Simulation summary

crystal	space group	method	remark	result
TiNi₄P₂	#136	r²SCAN	-	mean Ti spin moment together with the spin it induces in its surroundings 0.71 μB
CaMnTeO₆	#149	r2SCAN+U	-	mean Mn spin moment together with the spin it induces in its surroundings 3 μB
V3Cr2Ga	P4/mmm	r²SCAN	The state that began with all its spins parallel has lost its moments, and lies 26 meV per spin above this order in r2SCAN, which is far less than parallel spins do in the model. So its spins don't follow the model, and none of these values can be relied on	mean Cr spin moment together with the spin it induces in its surroundings 1.56 μB
CsLiTcI₆	#149	r2SCAN+rVV10	-	mean Tc spin moment together with the spin it induces in its surroundings 3 μB
Zr2AgAl3	R-3m	r²SCAN	-	mean Zr spin moment together with the spin it induces in its surroundings 0.76 μB
Cu₂AsO₄	#141	r²SCAN	-	mean Cu spin moment together with the spin it induces in its surroundings 0.50 μB
YCoZn	#62	r²SCAN	-	mean Co spin moment together with the spin it induces in its surroundings 0.90 μB
YCoB₅O₁₀	#14	r2SCAN+U	-	mean Co spin moment together with the spin it induces in its surroundings 3 μB
BaMnFeF₇	#9	r2SCAN+U	-	mean Mn spin moment together with the spin it induces in its surroundings 5 μB; mean Fe spin moment together with the spin it induces in its surroundings 5 μB
VRuRhGe	#119	r²SCAN	-	mean V spin moment together with the spin it induces in its surroundings 1.02 μB
Cr2Se3	R-3m	r2SCAN+rVV10	-	mean Cr spin moment together with the spin it induces in its surroundings 3 μB
Ba₂AgF₆	#64	r²SCAN	-	mean Ag spin moment together with the spin it induces in its surroundings 1 μB
GaRuSbO₆	#102	r²SCAN	-	mean Ru spin moment together with the spin it induces in its surroundings 2 μB
K2Fe(SO4)2·6H2O	P21/c	r2SCAN+U	-	mean Fe spin moment together with the spin it induces in its surroundings 4 μB
Cs4NaCr3Br12	Im-3m	r²SCAN	-	mean Cr spin moment together with the spin it induces in its surroundings 3.67 μB
CsCrVCl6	P312	r2SCAN+U+rVV10	-	mean Cr spin moment together with the spin it induces in its surroundings 3 μB; mean V spin moment together with the spin it induces in its surroundings 3 μB
vanadium(IV) oxide	#29	r2SCAN+U	-	mean V spin moment together with the spin it induces in its surroundings 1 μB
NiTiF6	Fm-3m	r2SCAN+U	-	mean Ni spin moment together with the spin it induces in its surroundings 2 μB
Tl₃GdP₂S₈	#4	r2SCAN+rVV10	-	mean Gd spin moment together with the spin it induces in its surroundings 7 μB
C14H10CoN6O4	Cc	r2SCAN+rVV10	-	mean Co spin moment together with the spin it induces in its surroundings 3 μB
GaVF₆	#148	r2SCAN+U	-	mean V spin moment together with the spin it induces in its surroundings 2 μB
Ti₂VGa	#123	r²SCAN	-	mean V spin moment together with the spin it induces in its surroundings 1.32 μB
MnCrV4O12	P1	r2SCAN+U	-	mean Mn spin moment together with the spin it induces in its surroundings 5 μB; mean Cr spin moment together with the spin it induces in its surroundings 3 μB
FeRhAl₂	#123	r²SCAN	-	mean Fe spin moment together with the spin it induces in its surroundings 1.98 μB